PBEsol predicts that trigonal Cu5Co7 (space group P3m1) has a conventional cell volume (12 atoms) of 129.1 Å³.
PBEsol gives cubic ScZrRuCo (space group F-43m) a cell volume (16 atoms) of 252.3 Å³ and a volume per atom of 15.77 Å³.